When unstrained LiF (Fm-3m) is measured, the thermal conductivity is 0.1 W/(cm K), or 10 W/(m K) (273 K, lattice part, isotopically pure 7Li), the thermal conductivity is 11.3 W/(m K) (300 K) and the thermal conductivity is 10 W/(m K) (single crystal, 273 K). We ran PBEsol on LiF (Fm-3m, No. 225) (ε_[001] = +2%, uniaxial) and found that its minimum optical phonon frequency ω$_{min}$ at the Γ point (imaginary modes negative) is 254.8 cm^-1, its average κ$_L$ at 300 K is 11.96 W/m-K, its κ$_L$ perpendicular to c at 300 K is 12.51 W/m-K, its lattice thermal conductivity parallel to c (300 K) is 10.85 W/m-K and its average lattice thermal conductivity of the isotopically pure crystal at 300 K is 12.04 W/m-K.
We ran r2SCAN+rVV10 on Ga2SnS5 (Imm2) and found that its formation energy per atom is -0.7 eV per atom.